When AlB2-type ScB2 in P6/mmm is calculated with PET-OMat-S (machine-learned potential), the conventional cell volume (3 atoms) is 30.18 Å³. When MoNb in Cmmm is calculated with PET-OMAD-S (machine-learned potential), the unit cell volume is 65.24 Å³, the number of formula units Z is 2 and the volume per atom is 16.31 Å³. When ZnErRbSe3 in Cmcm is calculated with r2SCAN+rVV10, the unit cell volume (Z = 4) is 663.1 Å³ and the volume per atom is 27.63 Å³. We ran vdW-DF-cx on C15 Ir2Ho and found that its unit cell volume is 418.6 Å³ and its number of formula units Z is 8. We ran DFT-r2SCAN on CoIrTa4 in P4/mcc and found that its unit cell volume is 196.1 Å³ and its number of atoms in the cell is 12. When Y2SeS2 in Immm is calculated with r2SCAN+rVV10, the unit cell volume is 272.8 Å³ and the number of formula units Z is 2. We ran HISS on Ti3C2Sn MAX phase in P63/mmc and found that its conventional cell volume is 154.8 Å³ and its number of atoms in the cell is 12. We ran r2SCAN+rVV10 on TlCuO2 in R-3m and found that its volume of the unit cell (hexagonal axes, 12 atoms) is 180.9 Å³ and its volume per atom is 15.07 Å³. We ran DFT-PBEsol on LaYBi2 in R-3m and found that its volume of the conventional unit cell (hexagonal axes, 12 atoms) is 392.8 Å³. When SrCoNiSi2 in I-4m2 is calculated with DFT-r2SCAN, the unit cell volume (10 atoms) is 167.3 Å³. When rock-salt HfN in Fm-3m is calculated with MACE-MPA-0 (machine-learned potential), the unit-cell volume (Z = 4) is 93.19 Å³. When TiMg3LaKSb2TeO15 in P-3 is calculated with DFT-r2SCAN, the volume of the conventional unit cell (48 atoms) is 614.4 Å³. When GaMnRbF6 in P312 is calculated with r2SCAN+U, the volume of the conventional unit cell (Z = 1) is 152.5 Å³ and the volume per atom is 16.95 Å³. We ran vdW-DF3-opt2 on SnCdNaRbCl6 in R3 and found that its volume of the unit cell (hexagonal axes) is 850.4 Å³ and its number of formula units Z is 3. We ran DFT-PBEsol on AlSc3N4 in R-3m and found that its unit cell volume (hexagonal axes) is 251.4 Å³ and its number of formula units Z is 3. When ordered SiSe0.75S0.25 in C2 is calculated with r2SCAN+rVV10, the unit cell volume is 411.9 Å³ and the number of atoms in the cell is 16. We ran r2SCAN+D3(BJ)-ATM on Hg2Zn3MgO6 in Pm and found that its volume of the unit cell (Z = 1) is 142.4 Å³. When SnSe2 in I-42d is calculated with DFT-PBEsol, the unit cell volume (Z = 4) is 361.7 Å³. We ran DFT-PBEsol on BiY in Pm-3m and found that its unit cell volume (2 atoms) is 56.33 Å³. We ran DFT-r2SCAN on SnLi2 in Cmcm and found that its unit cell volume (12 atoms) is 223.7 Å³. When PbPtNd in P-62m is calculated with DFT-r2SCAN, the unit cell volume (9 atoms) is 216.1 Å³ and the volume per atom is 24.01 Å³. We ran DFT-r2SCAN on FeLiK4Si2O8 in Pca2_1 and found that its conventional cell volume is 910.7 Å³ and its number of formula units Z is 4. When SnZrGe2O8 in P-1 is calculated with DFT-r2SCAN, the unit cell volume (12 atoms) is 119.9 Å³. We ran DFT-PBEsol on MnTlCs2F6 in Fm-3m and found that its cell volume V is 759.2 Å³ and its number of formula units Z is 4.